When tetragonal La2RuPt3Ge4 (#115) is calculated with r²SCAN, the partial DOS of La 5d states at E_F per eV and La atom is 0.53, the partial DOS of La 4f states at E_F per eV and La atom is 0.066, the partial DOS of Ru 4d states at E_F per eV and Ru atom is 0.51, the partial DOS of Pt 5d states at E_F per eV and Pt atom is 0.17, the partial DOS of Ge 4s states at E_F per eV and Ge atom is 0.047 and the partial DOS of Ge 4p states at E_F per eV and Ge atom is 0.24.
When orthorhombic Mg2TaIr3 (#65) is calculated with r²SCAN, the partial DOS of Ta 5d states at E_F per eV and Ta atom is 0.13 and the partial DOS of Ir 5d states at E_F per eV and Ir atom is 0.24.
When MnAu2 (Cmcm) is calculated with r²SCAN, the partial DOS of Mn 3d states at E_F per eV and Mn atom is 0.24 and the partial DOS of Au 5d states at E_F per eV and Au atom is 0.067.
When monoclinic Sr2GeSbAs (#11) is calculated with r2SCAN+rVV10, the partial DOS of As 4p states at E_F per eV and As atom is 0.11.
When trigonal La2Pt6Si (#164) is calculated with r²SCAN, the partial DOS of La 5d states at E_F per eV and La atom is 0.27, the partial DOS of La 4f states at E_F per eV and La atom is 0.048, the partial DOS of Pt 5d states at E_F per eV and Pt atom is 0.19 and the partial DOS of Si 3p states at E_F per eV and Si atom is 0.40.
We ran r²SCAN on Mg2Pd7Sb2 (Imm2) and found that its partial DOS of Pd 4d states at E_F per eV and Pd atom is 0.23, its partial DOS of Sb 5s states at E_F per eV and Sb atom is 0.073 and its partial DOS of Sb 5p states at E_F per eV and Sb atom is 0.46.
We ran r²SCAN on monoclinic CoAuSe4 (#10) and found that its partial DOS of Co 3d states at E_F per eV and Co atom is 0.12, its partial DOS of Au 5d states at E_F per eV and Au atom is 0.037 and its partial DOS of Se 4p states at E_F per eV and Se atom is 0.046.
We ran r²SCAN on PdPt7Bi2P2 (I4/mmm) and found that its partial DOS of Pd 4d states at E_F per eV and Pd atom is 0.90, its partial DOS of Pt 5d states at E_F per eV and Pt atom is 0.41, its partial DOS of Bi 6s states at E_F per eV and Bi atom is 0.050, its partial DOS of Bi 6p states at E_F per eV and Bi atom is 0.42 and its partial DOS of P 3p states at E_F per eV and P atom is 0.36.
We ran r²SCAN on RbBa2OsO6 (P21/c) and found that its partial DOS of Ba 5d states at E_F per eV and Ba atom is 0.056, its partial DOS of Os 5d states at E_F per eV and Os atom is 0.94 and its partial DOS of O 2p states at E_F per eV and O atom is 0.17.
We ran r²SCAN on rhombohedral Zr6NS (#155) and found that its partial DOS of Zr 4d states at E_F per eV and Zr atom is 0.70, its partial DOS of N 2p states at E_F per eV and N atom is 0.053 and its partial DOS of S 3p states at E_F per eV and S atom is 0.052.
When hexagonal MgRh2 (#194) is calculated with r²SCAN, the partial DOS of Rh 4d states at E_F per eV and Rh atom is 0.82.
We ran r²SCAN on monoclinic Sc3Zn2Ga4 (#12) and found that its partial DOS of Sc 3d states at E_F per eV and Sc atom is 0.95, its partial DOS of Zn 3d states at E_F per eV and Zn atom is 0.017, its partial DOS of Ga 4s states at E_F per eV and Ga atom is 0.013 and its partial DOS of Ga 4p states at E_F per eV and Ga atom is 0.23.
We ran r²SCAN on orthorhombic TlNiUS3 (#63) and found that its partial DOS of Tl 6s states at E_F per eV and Tl atom is 0.001, its partial DOS of Tl 6p states at E_F per eV and Tl atom is 0.018, its partial DOS of Ni 3d states at E_F per eV and Ni atom is 0.39, its partial DOS of U 6d states at E_F per eV and U atom is 0.073, its partial DOS of U 5f states at E_F per eV and U atom is 0.91 and its partial DOS of S 3p states at E_F per eV and S atom is 0.057.
We ran r²SCAN on orthorhombic TaCoNiPt (#47) and found that its partial DOS of Ta 5d states at E_F per eV and Ta atom is 0.26, its partial DOS of Co 3d states at E_F per eV and Co atom is 0.17, its partial DOS of Ni 3d states at E_F per eV and Ni atom is 0.11 and its partial DOS of Pt 5d states at E_F per eV and Pt atom is 0.073.
We ran r²SCAN on tetragonal Y4PS3 (#139) and found that its partial DOS of Y 4d states at E_F per eV and Y atom is 0.62, its partial DOS of P 3p states at E_F per eV and P atom is 0.084 and its partial DOS of S 3p states at E_F per eV and S atom is 0.064.
We ran r²SCAN on Nb8RhSi2Sb4 (I-42m) and found that its partial DOS of Nb 4d states at E_F per eV and Nb atom is 0.75, its partial DOS of Rh 4d states at E_F per eV and Rh atom is 0.39, its partial DOS of Si 3p states at E_F per eV and Si atom is 0.12, its partial DOS of Sb 5s states at E_F per eV and Sb atom is 0.012 and its partial DOS of Sb 5p states at E_F per eV and Sb atom is 0.13.